Computed values

According to OFR2, CdZn4S2Te3 (No. 160) has a directionally averaged hole effective mass (harmonic mean) of 0.246 m_e. According to r2SCAN+U, KNa2FeO3 (No. 62) has a K/μ of 1.90, a P-wave velocity VP of 5.82 km/s, a speed of sound (transverse waves) of 3.23 km/s, an average sound velocity of 3.60 km/s, a Debye temperature of 438 K and a minimum lattice thermal conductivity of 1.1 W/m·K. At the r2SCAN+rVV10 level, C10H12N2O5 (No. 4) shows a V/N of 8.0 Å^3/atom. According to r²SCAN, SrCuGa2Al (No. 119) has a real part of the dielectric constant at a wavelength of 633 nm of 6.3 and an imaginary relative permittivity (2nk) at 633 nm of 16. According to DD-RSH-CAM, the point defect Va_Se in ZnBe3Se4 (No. 215) (remark: further charges may be stable) has a transition level (0/2+) above Ev of 1.86 eV, a transition level (0/2+) below Ec of 2.14 eV, an acceptor ionization energy (1-/0) of 3.38 eV, an acceptor level (1-/0) below Ec of 0.61 eV, a double acceptor level (2-/1-) above Ev of 3.71 eV and a double acceptor level (2-/1-) below Ec of 0.29 eV. At the SevenNet-l3i5 (machine-learned potential) level, Mo2B3 (Imm2) shows a formation energy from the elements of -0.43 eV atom⁻¹. According to r²SCAN, Ca3Ce2PaP6 (No. 12) has a first-neighbor distance r(Pa–P) of 2.77 Å, a first-neighbor distance r(Ce–P) of 2.88 Å and a first-neighbor distance r(Ca–P) of 2.95 Å. At the r²SCAN level, ZrCuAgZn (No. 216) shows an average QTAIM charge of Zr of 1.47 e, an average QTAIM charge of Cu of -0.55 e, an average QTAIM charge of Ag of -0.60 e and an average QTAIM charge of Zn of -0.33 e. According to r²SCAN, Cs2LiNd(BO3)2 (No. 57) has a K/μ of 2.08, a P-wave velocity VP of 4.47 km/s, a speed of sound (transverse waves) of 2.42 km/s, an average sound velocity of 2.70 km/s, a Debye temperature of 322 K and a minimum lattice thermal conductivity of 0.83 W/m·K. At the r2SCAN+rVV10 level, the (11-1) surface plane of Ag2Al2Te3S (No. 5) (Ag-terminated, with Te beneath, from the bulk band edges) shows a surface electron affinity (EA) of 3.93 eV. At the MACE-MPA-0 (machine-learned potential) level, Sc5RhPd4 (No. 123) shows a compression modulus of 106 GPa. At the r2SCAN+rVV10 level, La8Ir3AsTe4 (No. 166) shows a μ0M of 0.016 T and a spin polarization at the Fermi level of 0.0 %. According to r²SCAN, CaCu2O3 (Pmmn) has a K/μ of 2.37, a P-wave velocity VP of 4.86 km/s, a speed of sound (transverse waves) of 2.53 km/s, an average sound velocity of 2.83 km/s, a Debye temperature of 366 K and a minimum lattice thermal conductivity of 1.0 W/m·K. According to r2SCAN+rVV10, Sr3SnN (No. 221) has an imaginary part of the interband dielectric function at 0.5 eV of 17, an imaginary part of the interband dielectric function at 0.75 eV of 18, an imaginary part of the interband dielectric function at 1 eV of 9.0, an imaginary part of the interband dielectric function at 1.25 eV of 4.4, an imaginary part of the interband dielectric function at 1.5 eV of 3.9 and an imaginary part of the interband dielectric function at 2 eV of 1.3. At the r2SCAN+rVV10 level, hexagonal ZnO(0001)A/cubic CeO2(111) shows a work of separation W_sep of 1.34 J/m², a minimum distance across the interface d_min of 1.99 Å and an interface dipole potential step ΔV of 0.46 eV. At the r²SCAN level, ScPd6Sn2 (No. 12) shows an elastic shear modulus of 40.8 GPa, a Young's modulus of 112 GPa, a Poisson's ratio σ of 0.37, a density of 10.3 g cm⁻³, a bulk modulus of elasticity of 148 GPa and an AU of 1.1.